We ran r2SCAN+rVV10 on silicon zirconium oxynitride glass (Zr/(Si+Zr) = 0.07, N/(N+O) = 0.87) (remark: a learned potential made the glass) and found that its electronic dielectric constant is 4.12 and its static dielectric constant is 8.98.
We ran r2SCAN+rVV10 on a film of LuVO₄ (100) (I4₁/amd) on ThSiO₄ (100) (I4₁/amd) and found that its work of separation is 1.95 J/m², its shortest distance across is 2.21 Å and its interface dipole is 0.353 eV.
We ran HSE06 on calcium gallate in Fd3̄m, no. 227 and found that its density-of-states mass of the electrons in HSE06 is 0.32 mₑ, its complexity factor of the electrons in HSE06 is 1, its electron mass in HSE06, in the lightest direction is 0.33 mₑ, its electron mass in HSE06, in the heaviest direction is 0.33 mₑ, its least vertical distance from the electrons' band to the next, near its edge, in HSE06 is 2.98 eV and its assured complexity factor of the electrons in HSE06 is 1.
When the (022̄1) face of sodium hexafluorohafnate in P3̄m1, no. 164 is calculated with r²SCAN (remark: perhaps lowered by a distortion), the surface energy is 0.2 J/m2.
We ran r2SCAN with HSE06 band edges on interstitial H in Cu2ZnSnS4 in I-4 (in the growth that favours it most) (remark: further charges may be stable) and found that its formation energy with Fermi level in mid gap is 1.55 eV.
When amorphous Fe70B17Si13 is calculated with r²SCAN (remark: a learned potential made the glass), the density is 6.913 g/cm³, the mean coordination is 12.05, the mean bond length is 2.478 Å and the formation energy is -0.046 eV/atom.
When a film of BiScO₃ (010) (Cc) on GaAs (110) (F4̄3m) is calculated with r2SCAN+rVV10, the work of separation is 0.82 J/m², the shortest distance across is 1.81 Å and the interface dipole is -0.60 eV.
When Ruddlesden–Popper V₂Sr₃O₇ is calculated with PBEsol+DMFT, the largest lasting moment of a d shell in the paramagnet is 0.485 μB, the largest instantaneous moment of a d shell is 1.577 μB and the mass enhancement of the quasiparticles is 1.753.
We ran HSE06 + SOC on negative charge carriers (e⁻) in SrP₃ in C2/m, no. 12 and found that its highest power factor over relaxation time (with a coefficient of at least 100 microvolt per K, 300 K) is 1.8 ×10¹⁰ W/(m K² s) and its highest power factor over relaxation time (with a coefficient of at least 100 microvolt per K, 600 K) is 6.3 ×10¹⁰ W/(m K² s).
When a film of MoP (101̄1) (P6̄m2) on AgCd₂GaS₄ (010) (Pmn2₁) is calculated with r2SCAN+rVV10 (remark: this method failed a lab check: work of separation), the work of separation is 1.48 J/m².
We ran r²SCAN on Sn₂Mg₂LaCa in P3̄m1, no. 164 (remark: metallic, and in good metals electrons carry most of the heat) and found that its bulk over shear modulus is 1.32, its longitudinal sound speed is 4.56 km/s, its transverse sound speed is 2.80 km/s, its mean sound speed is 3.09 km/s, its Debye temperature is 307 K and its minimum lattice thermal conductivity is 0.63 W/(m K).
We ran DD-RSH-CAM on C_O in Rh2O3(II)-type indium(III) oxide (8d site (0.15, 0.39, 0.4)) (remark: further charges may be stable) and found that its transition level above valence band (+4/+3) is 3.14 eV, its transition level below conduction band (+4/+3) is 0.22 eV, its transition level above valence band (+3/+2) is 3.24 eV, its transition level below conduction band (+3/+2) is 0.12 eV, its transition level above valence band (+2/+1) is 3.31 eV and its transition level below conduction band (+2/+1) is 0.06 eV.